{"compound": "Sr2ZnSnS5", "space_group": "Cmc2_1", "method": "r²SCAN", "remark": "signs depend on the cell's orientation", "piezoelectric matrix element d15 (strain-charge form) [pC/N]": 6.0, "piezoelectric matrix element d24 (strain-charge form) [pC/N]": -3.2, "piezoelectric matrix element d31 (strain-charge form) [pC/N]": -1.6, "piezoelectric matrix element d32 (strain-charge form) [pC/N]": -4.5, "piezoelectric matrix element d33 (strain-charge form) [pC/N]": 18.8}
{"compound": "Mg2InVN4", "space_group": "Pmn2_1", "method": "r²SCAN", "remark": "signs depend on the cell's orientation", "piezoelectric matrix element d15 (strain-charge form) [pC/N]": 3.1, "piezoelectric matrix element d24 (strain-charge form) [pC/N]": 4.9, "piezoelectric matrix element d31 (strain-charge form) [pC/N]": 4.5, "piezoelectric matrix element d32 (strain-charge form) [pC/N]": 3.3, "piezoelectric matrix element d33 (strain-charge form) [pC/N]": -8.8}
{"compound": "BaYCuFeO5", "space_group": "P4mm", "method": "PBEsol+U", "remark": "signs depend on the cell's orientation", "piezoelectric matrix element d15 (strain-charge form) [pC/N]": 8.2, "piezoelectric matrix element d31 (strain-charge form) [pC/N]": -2.2, "piezoelectric matrix element d33 (strain-charge form) [pC/N]": 18.0}
{"compound": "Gd3Y13O24", "space_group": "C2", "method": "r2SCAN and HSE06", "remark": "signs depend on the cell's orientation", "piezoelectric matrix element d34 (strain-charge form) [pC/N]": -0.1, "piezoelectric matrix element d36 (strain-charge form) [pC/N]": 0.0}
{"compound": "CaLaFeWO6", "space_group": "P1", "method": "r2SCAN+U and HSE06", "remark": "signs depend on the cell's orientation", "piezoelectric matrix element d31 (strain-charge form) [pC/N]": -1.2, "piezoelectric matrix element d32 (strain-charge form) [pC/N]": 0.3, "piezoelectric matrix element d33 (strain-charge form) [pC/N]": 1.1, "piezoelectric matrix element d34 (strain-charge form) [pC/N]": -0.4, "piezoelectric matrix element d35 (strain-charge form) [pC/N]": 4.3, "piezoelectric matrix element d36 (strain-charge form) [pC/N]": -2.1}
{"compound": "defect chalcopyrite zinc aluminum selenide", "method": "r²SCAN", "remark": "signs depend on the cell's orientation", "piezoelectric matrix element d14 (strain-charge form) [pC/N]": 2.3, "piezoelectric matrix element d15 (strain-charge form) [pC/N]": 0.1, "piezoelectric matrix element d31 (strain-charge form) [pC/N]": -0.1, "piezoelectric matrix element d36 (strain-charge form) [pC/N]": 2.7}
{"compound": "BaMg2BiSb", "space_group": "P3m1", "method": "r2SCAN+rVV10 and r2SCAN", "remark": "signs depend on the cell's orientation", "piezoelectric matrix element d15 (strain-charge form) [pC/N]": 0.3, "piezoelectric matrix element d22 (strain-charge form) [pC/N]": 0.1, "piezoelectric matrix element d31 (strain-charge form) [pC/N]": -0.1, "piezoelectric matrix element d33 (strain-charge form) [pC/N]": 0.0}
{"compound": "magnesium dititanate", "space_group": "P2_1", "method": "r²SCAN", "remark": "signs depend on the cell's orientation", "piezoelectric matrix element d34 (strain-charge form) [pC/N]": -0.4, "piezoelectric matrix element d36 (strain-charge form) [pC/N]": 1.1}
{"compound": "Ca4Ti4GeSi3O20", "space_group": "P1", "method": "r²SCAN", "remark": "signs depend on the cell's orientation", "piezoelectric matrix element d31 (strain-charge form) [pC/N]": -0.6, "piezoelectric matrix element d32 (strain-charge form) [pC/N]": 0.2, "piezoelectric matrix element d33 (strain-charge form) [pC/N]": 0.2, "piezoelectric matrix element d34 (strain-charge form) [pC/N]": 0.0, "piezoelectric matrix element d35 (strain-charge form) [pC/N]": -0.2, "piezoelectric matrix element d36 (strain-charge form) [pC/N]": 0.4}
{"compound": "c-zirconium(IV) nitride", "space_group": "I-43d", "method": "r²SCAN", "remark": "signs depend on the cell's orientation", "piezoelectric matrix element d14 (strain-charge form) [pC/N]": -8.6}
{"compound": "V4Mo2O13", "space_group": "P1", "method": "r2SCAN+U and HSE06", "remark": "signs depend on the cell's orientation", "piezoelectric matrix element d11 (strain-charge form) [pC/N]": 0.6, "piezoelectric matrix element d12 (strain-charge form) [pC/N]": 0.7, "piezoelectric matrix element d13 (strain-charge form) [pC/N]": 1.0, "piezoelectric matrix element d14 (strain-charge form) [pC/N]": -0.6, "piezoelectric matrix element d15 (strain-charge form) [pC/N]": 4.2, "piezoelectric matrix element d16 (strain-charge form) [pC/N]": -1.1}
{"compound": "Bi12GeO20", "space_group": "I23", "method": "r²SCAN", "remark": "signs depend on the cell's orientation", "piezoelectric matrix element d14 (strain-charge form) [pC/N]": -42.8, "expt.": "piezoelectric coefficient d14 = 31 pC/N (cubic, single crystal)"}